First-principles data

According to DFT-PBEsol, ZrHf2C2Si in P3m1, trigonal has a unit cell volume of 86.59 Å³ and a number of formula units Z of 1.
At the r2SCAN+U level, V4O4(OH) in Cm, monoclinic shows a cell volume (20 atoms) of 188.8 Å³.
According to vdW-DF-cx, KGaSnSe4 in I222 has a volume of the conventional unit cell of 424.1 Å³ and a number of atoms in the cell of 14.
According to TM, YMgPt2Sb2 in P-4m2, tetragonal has a unit-cell volume of 132.0 Å³ and a number of atoms in the cell of 6.
At the DFT (r2SCAN) level, BiAlWO6 in P3, trigonal shows a conventional cell volume of 112.7 Å³ and a number of atoms in the cell of 9.
At the PET-OMat-S (machine-learned potential) level, CsCl-type CuZr shows a volume of the unit cell of 34.80 Å³ and a number of formula units Z of 1.
At the DFT-PBEsol level, SnPb6Ge7 in C2, monoclinic shows a volume of the conventional unit cell of 872.8 Å³ and a number of atoms in the cell of 28.
At the SevenNet-l3i5 (machine-learned potential) level, TeMoO6 in Pmm2, orthorhombic shows a volume of the unit cell (Z = 1) of 114.5 Å³.
At the DFT (LDA) level, MgIr2CoC in P4/mmm shows a volume of the conventional unit cell of 60.12 Å³ and a number of atoms in the cell of 5.
At the PET-OMAD-S (machine-learned potential) level, In5N2P2As in I-4m2, tetragonal shows a volume of the conventional unit cell of 430.1 Å³ and a number of atoms in the cell of 20.
At the MACE-MPA-0 (machine-learned potential) level, HfZrO4 in P-4m2, tetragonal shows a volume of the unit cell of 69.21 Å³ and a number of atoms in the cell of 6.
According to PBE0, YScF6 in Fm-3m, cubic has a volume of the unit cell of 589.4 Å³ and a number of formula units Z of 4.
According to DFT-PBEsol, Ag3Cu2 in P4mm, tetragonal has a unit-cell volume of 145.6 Å³, a number of atoms in the cell of 10 and a volume per atom of 14.56 Å³.
At the LAK level, CsMg4P2As in P4/mmm, tetragonal shows a cell volume V of 207.8 Å³, a number of formula units Z of 1 and a volume per atom of 25.98 Å³.
According to r2SCAN+rVV10, TiCuSiAs in P4/nmm, tetragonal has a volume of the conventional unit cell (Z = 2) of 115.4 Å³.
According to DFT (r2SCAN), Rb2TlInBr4 in P2/m, monoclinic has a conventional cell volume of 314.3 Å³ and a number of atoms in the cell of 8.
According to rev-vdW-DF2, SnSe2 in Fd-3m, cubic has a conventional cell volume of 1295 Å³ and a number of formula units Z of 16.
At the MACE-MPA-0 (machine-learned potential) level, Na2B2ZrO6 in R-3m shows a cell volume V (hexagonal axes) of 401.2 Å³ and a number of formula units Z of 3.
According to DFT (r2SCAN), HfTiO4 in R-3m, rhombohedral has a cell volume V (hexagonal axes, 18 atoms) of 179.0 Å³.
According to PET-OMAD-S (machine-learned potential), Y4AuAsSe2 in Imma, orthorhombic has a conventional cell volume (32 atoms) of 761.2 Å³.
According to r2SCAN+U, KCaPu2Br8 in P2/m, monoclinic has a unit cell volume of 439.8 Å³ and a number of atoms in the cell of 12.
At the hybrid DFT (HSE06) level, Cs2TeO2F4 in C2/m, monoclinic shows a volume of the conventional unit cell of 366.2 Å³ and a number of formula units Z of 2.
At the DFT-PBE level, B1 AgBr shows a volume of the unit cell (Z = 4) of 199.0 Å³.
At the SevenNet-0+D3(BJ) (machine-learned potential) level, Ge3Si3P4As2 in Cm, monoclinic shows a unit-cell volume of 504.8 Å³ and a number of atoms in the cell of 24.